Simulation summary

celsian-type BaAl2Ge2O8, Sb_Ge defect, site 8f at 0.08 0.37 0.52
functional: r2SCAN with HSE06 band edges
E(0/+1) - E_VBM: 3.73 eV
E_CBM - E(0/+1): 2.20 eV
E(−1/0) - E_VBM: 4.12 eV
E_CBM - E(−1/0): 1.81 eV

TiTa2Al2 (P4/mbm)
functional: DFT-r2SCAN
free-carrier plasma frequency: 3.93 eV
rms band velocity at the Fermi level: 4.25 ×10⁵ m/s
λ × ρ_0: 14.0 ×10⁻¹⁶ Ω m²
ħω_p,min: 2.57 eV
largest intraband plasma frequency: 5.75 eV
ρ × λ (best axis): 6.57 ×10⁻¹⁶ Ω m²

Cu3Ge2Nb2O12 (C2/m)
functional: r2SCAN+U
shear modulus G: 122 GPa
Young modulus: 310 GPa

pseudowollastonite-type BaGeO3 (C2/c)
functional: DFT-r2SCAN
hole mass 9° off [10−1]: 10 m₀
effective mass of holes in the b direction: 15 m₀
hole effective mass along [101]: 16 m₀

C21H23NO5S (P1)
functional: r2SCAN+SOC
hole-band spin splitting: 0.00 meV
conduction-band spin splitting: 0.00 meV

ZrPtSe2Te2 (P3m1), +1.5% uniaxial strain along [11-20]
functional: r2SCAN+D3(BJ)
lowest ω_opt(Γ) (< 0 if imaginary): 27.04 cm^-1

Na2CaTeS4 (Imma)
functional: DFT-r2SCAN
minimum tellurium–sulfur bond distance d_min: 2.66 angstrom
minimum calcium–sulfur bond distance d_min: 2.81 angstrom
minimum sodium–sulfur bond distance d_min: 2.83 angstrom

K3IrF8 (I4/mmm)
functional: DFT-r2SCAN
energy above the ground-state hull: 31 meV per atom
energy of cohesion: 3.76 eV per atom
density: 4.07 g cm⁻³
SOC-corrected formation energy: -2.388 eV per atom

CaMn2Ge2 (I4/mmm)
functional: DFT-r2SCAN
principal component of the electric field gradient at the calcium site: -0.58 ×10²¹ V/m²
η of the EFG at Ca: 0.00
magnitude of the Ca quadrupole coupling constant: 0.573 MHz
highest pure quadrupole resonance frequency of calcium: 0.123 MHz
principal component of the electric field gradient at the manganese site: 0.86 ×10²¹ V/m²
η of the EFG at Mn: 0.00

Fr2TlCuI6 (Fm-3m)
functional: r2SCAN+rVV10
electronic density of states N(E_F) with SO coupling: 0.35 per eV per atom

Ge7S2Te5 (Cm), Se_Te defect (site 3 of 5), 1 in 15
functional: PET-OMat-S (machine-learned potential)
substitutional energy: -0.24 eV

Ag3NbTe2S2 (Cmm2)
functional: r2SCAN and r2SCAN+rVV10
remark: signs depend on the cell's orientation
electronic contribution to the Pockels coefficient r51: -1.64 pm/V
electronic contribution to the Pockels coefficient r33: 1.77 pm/V
electronic contribution to the Pockels coefficient r13: -1.44 pm/V
electronic contribution to the Pockels coefficient r42: 0.03 pm/V
electronic contribution to the Pockels coefficient r23: 0.03 pm/V

ordered Ga0.5Al0.5Sb (R3m), at 2 GPa
functional: DFT-r2SCAN
volumetric strain: -3.322 %

K2BC3F (Pmm2)
functional: DFT-HSE06
calculated smallest direct band-gap energy E_g,dir: 1.20 eV
density: 2.45 g cm⁻³
decomposition energy ΔE_d (compound minus competing phases): 56 meV per atom

Mg2Ti2Ir3 (R-3m)
functional: DFT-r2SCAN
elastic constant C11: 255 GPa
elastic constant C12: 107 GPa
elastic constant C13: 89.9 GPa
elastic constant C33: 187 GPa
elastic constant C44: 54.3 GPa
elastic constant C14: 14.5 GPa

KScSeS (R3m)
functional: DFT-r2SCAN
m_e* (∥ ab): 0.65 m₀
electron effective mass along c: 1.2 m₀